Simulation summary

La2Ni3PtSi4 (P-4m2) | r²SCAN | Pt 5d orbital occupancy per atom 8.9 | platinum 5d band centre (filled states only, Fermi level at zero) -4.33 eV | Si 3p orbital occupancy per atom 2.9 | silicon 3p band centre (filled states only, Fermi level at zero) -3.45 eV
Sc4GeCl6 (Pbam) | r2SCAN+rVV10 | Cl 3p orbital occupancy per atom 5.5 | chlorine 3p band centre (filled states only, Fermi level at zero) -5.92 eV
CaY2Ga2 (P4/mbm) | r²SCAN | Y 4d orbital occupancy per atom 2.0 | yttrium 4d band centre (filled states only, Fermi level at zero) -1.41 eV | Ga 4s orbital occupancy per atom 1.2 | gallium 4s band centre (filled states only, Fermi level at zero) -6.01 eV | Ga 4p orbital occupancy per atom 2.7 | gallium 4p band centre (filled states only, Fermi level at zero) -1.46 eV
MgPd6Ga (Cmmm) | r²SCAN | Pd 4d orbital occupancy per atom 9.4 | palladium 4d band centre (filled states only, Fermi level at zero) -2.57 eV | Ga 4s orbital occupancy per atom 1.2 | gallium 4s band centre (filled states only, Fermi level at zero) -6.68 eV | Ga 4p orbital occupancy per atom 2.1 | gallium 4p band centre (filled states only, Fermi level at zero) -3.71 eV
CeIn3Br6 (P2_1/c) | r2SCAN+U | Br 4p orbital occupancy per atom 5.4 | normalized first moment of the occupied Br 4p projected density of states about the VBM -2.40 eV
Ba3La2UN6 (C2/m) | r²SCAN | Ba 5p orbital occupancy per atom 5.9 | normalized first moment of the occupied Ba 5p projected density of states about the VBM -12.87 eV | La 5d orbital occupancy per atom 1.5 | normalized first moment of the occupied La 5d projected density of states about the VBM -1.86 eV | La 4f orbital occupancy per atom 0.2 | normalized first moment of the occupied La 4f projected density of states about the VBM -1.24 eV
Zn4MnS5 (P3m1) | r²SCAN | Zn 3d orbital occupancy per atom 10 | normalized first moment of the occupied Zn 3d projected density of states about the VBM -6.70 eV | Mn 3d orbital occupancy per atom 5.3 | normalized first moment of the occupied Mn 3d projected density of states about the VBM -2.57 eV | S 3p orbital occupancy per atom 5.2 | normalized first moment of the occupied S 3p projected density of states about the VBM -3.16 eV
Ac2AgAu3 (Pmm2) | r²SCAN | Au 5d orbital occupancy per atom 9.6 | gold 5d band centre (filled states only, Fermi level at zero) -4.73 eV
Tl2BiNpS4 (P2/m) | r2SCAN+rVV10 | Np 6d orbital occupancy per atom 1.9 | Np 5f orbital occupancy per atom 4.2 | S 3p orbital occupancy per atom 4.6
CoNiGe (Pnma) | r²SCAN | Ge 4p orbital occupancy per atom 3.1 | germanium 4p band centre (filled states only, Fermi level at zero) -4.73 eV
TiSnO4 (Cm) | r²SCAN | Ti 3d orbital occupancy per atom 1.9 | normalized first moment of the occupied Ti 3d projected density of states about the VBM -3.42 eV | Sn 5s orbital occupancy per atom 0.6 | normalized first moment of the occupied Sn 5s projected density of states about the VBM -6.74 eV | Sn 5p orbital occupancy per atom 0.8 | normalized first moment of the occupied Sn 5p projected density of states about the VBM -4.23 eV
La2Zn3 (Cmcm) | r²SCAN | La 5d orbital occupancy per atom 2.7 | lanthanum 5d band centre (filled states only, Fermi level at zero) -1.57 eV | La 4f orbital occupancy per atom 0.2 | lanthanum 4f band centre (filled states only, Fermi level at zero) -1.02 eV | Zn 3d orbital occupancy per atom 9.9 | zinc 3d band centre (filled states only, Fermi level at zero) -7.25 eV